Simulation summary

[r2SCAN+U+rVV10 shifted to the HSE06 gap] TlSn2VCl8 (thallium tin vanadium chloride) (space group P-1): calculated onset above band gap = 0.66 eV, onset of direct absorption at 10 per μm = 4.75 eV, direct absorption at 589 nm = 0.00 per μm, efficiency of an ideal solar cell 0.5 μm thick by direct absorption = 6.4 %
[r2SCAN+U+rVV10 shifted to the HSE06 gap] Rb3LiCr2Br9 (rubidium lithium chromium bromide) (space group P-3m1): calculated onset above band gap = 0.09 eV, onset of direct absorption at 10 per μm = 0.58 eV, direct absorption at 589 nm = 5.6 per μm, efficiency of an ideal solar cell 0.5 μm thick by direct absorption = 8.5 %
[r2SCAN shifted to the HSE06 gap] Cs2KZrF6 (cesium potassium zirconium fluoride) (space group R-3): calculated onset above band gap = 0.17 eV, direct absorption at 589 nm = 0.83 per μm, efficiency of an ideal solar cell 0.5 μm thick by direct absorption = 14.7 %
[r2SCAN+U shifted to the HSE06 gap] Fe6OF11 (space group Amm2): calculated onset above band gap = 1.48 eV, onset of direct absorption at 10 per μm = 3.42 eV, direct absorption at 589 nm = 0.038 per μm, efficiency of an ideal solar cell 0.5 μm thick by direct absorption = 3.9 %